First-principles data

## AuGeSb<sub>2</sub> (#122)
r2SCAN+rVV10 results
free-carrier plasma frequency: 3.77 eV
Fermi velocity v<sub>F</sub> (rms): 6.27 ×10⁵ m/s
λ × ρ<sub>0</sub>: 23.5 ×10⁻¹⁶ Ω m²
minimum unscreened plasma frequency: 3.68 eV
maximum plasma frequency: 3.93 eV
figure of merit ρλ along the optimal transport axis: 21.6 ×10⁻¹⁶ Ω m²